Computed values

AsCeNaO₅ (C2/c) | r²SCAN | electric field gradient (EFG) Vzz at sodium nuclei -1.48 ×10²¹ V/m² | EFG asymmetry parameter η at the Na site 0.75 | size of the Na NMR quadrupolar coupling CQ 3.71 MHz | highest zero-field quadrupole resonance frequency of the Na nuclei 2.02 MHz | electric field gradient (EFG) Vzz at cerium nuclei -15.4 ×10²¹ V/m² | EFG asymmetry parameter η at the Ce site 0.14
O₁₃Pb₄TeTi₃ (R3m) | r²SCAN | electric field gradient (EFG) Vzz at titanium nuclei 5.07 ×10²¹ V/m² | EFG asymmetry parameter η at the Ti site 0.00 | size of the Ti NMR quadrupolar coupling CQ 30.3 MHz | highest zero-field quadrupole resonance frequency of the Ti nuclei 6.48 MHz | electric field gradient (EFG) Vzz at tellurium nuclei -1.34 ×10²¹ V/m² | EFG asymmetry parameter η at the Te site 0.00
potassium hexabromoplatinate (C2/m) | r2SCAN+rVV10 | electric field gradient (EFG) Vzz at potassium nuclei -0.42 ×10²¹ V/m² | EFG asymmetry parameter η at the K site 0.45 | size of the K NMR quadrupolar coupling CQ 0.610 MHz | highest zero-field quadrupole resonance frequency of the K nuclei 0.315 MHz
Cl₈CsFe₂Pb (P1̄) | r2SCAN+U+rVV10 | electric field gradient (EFG) Vzz at iron nuclei 8.22 ×10²¹ V/m² | EFG asymmetry parameter η at the Fe site 0.35
Au₄La₃Pd₂ (C2/m) | r²SCAN | electric field gradient (EFG) Vzz at palladium nuclei 11.8 ×10²¹ V/m² | EFG asymmetry parameter η at the Pd site 0.99 | size of the Pd NMR quadrupolar coupling CQ 189 MHz | highest zero-field quadrupole resonance frequency of the Pd nuclei 50.0 MHz
Cl₂GeITl (Cm) | r2SCAN+rVV10 | electric field gradient (EFG) Vzz at thallium nuclei 4.58 ×10²¹ V/m² | EFG asymmetry parameter η at the Tl site 0.19 | electric field gradient (EFG) Vzz at germanium nuclei -3.33 ×10²¹ V/m² | EFG asymmetry parameter η at the Ge site 0.32 | size of the Ge NMR quadrupolar coupling CQ 15.8 MHz | highest zero-field quadrupole resonance frequency of the Ge nuclei 2.61 MHz
Ta6O13(TeO3)2 (P63/m) | r2SCAN+rVV10 | electric field gradient (EFG) Vzz at tantalum nuclei 29.2 ×10²¹ V/m² | EFG asymmetry parameter η at the Ta site 0.62 | size of the Ta NMR quadrupolar coupling CQ 2241 MHz | highest zero-field quadrupole resonance frequency of the Ta nuclei 460 MHz | electric field gradient (EFG) Vzz at tellurium nuclei -47.9 ×10²¹ V/m² | EFG asymmetry parameter η at the Te site 0.00
C₁₁H₁₄Cl₃NO₃ (P2₁) | r2SCAN+rVV10 | electric field gradient (EFG) Vzz at nitrogen nuclei 2.64 ×10²¹ V/m² | EFG asymmetry parameter η at the N site 0.32 | size of the N NMR quadrupolar coupling CQ 1.31 MHz | highest zero-field quadrupole resonance frequency of the N nuclei 1.08 MHz
Fe₃Sc₂Si (R3̄m) | r²SCAN | electric field gradient (EFG) Vzz at scandium nuclei -1.20 ×10²¹ V/m² | EFG asymmetry parameter η at the Sc site 0.00 | size of the Sc NMR quadrupolar coupling CQ 6.37 MHz | highest zero-field quadrupole resonance frequency of the Sc nuclei 1.36 MHz | electric field gradient (EFG) Vzz at iron nuclei -5.73 ×10²¹ V/m² | EFG asymmetry parameter η at the Fe site 0.22
Cu₂HfSeTe₂ (C2/m) | r²SCAN | electric field gradient (EFG) Vzz at hafnium nuclei 9.07 ×10²¹ V/m² | EFG asymmetry parameter η at the Hf site 0.98 | size of the Hf NMR quadrupolar coupling CQ 739 MHz | highest zero-field quadrupole resonance frequency of the Hf nuclei 142 MHz | electric field gradient (EFG) Vzz at selenium nuclei 10.3 ×10²¹ V/m² | EFG asymmetry parameter η at the Se site 0.43
NiRu4Al5 (P4/mmm) | r²SCAN | electric field gradient (EFG) Vzz at nickel nuclei -3.48 ×10²¹ V/m² | EFG asymmetry parameter η at the Ni site 0.00 | size of the Ni NMR quadrupolar coupling CQ 13.6 MHz | highest zero-field quadrupole resonance frequency of the Ni nuclei 6.82 MHz
ZrTa2Al (P4mm) | r²SCAN | electric field gradient (EFG) Vzz at zirconium nuclei -1.06 ×10²¹ V/m² | EFG asymmetry parameter η at the Zr site 0.00 | size of the Zr NMR quadrupolar coupling CQ 4.52 MHz | highest zero-field quadrupole resonance frequency of the Zr nuclei 1.36 MHz | electric field gradient (EFG) Vzz at aluminum nuclei -0.94 ×10²¹ V/m² | EFG asymmetry parameter η at the Al site 0.00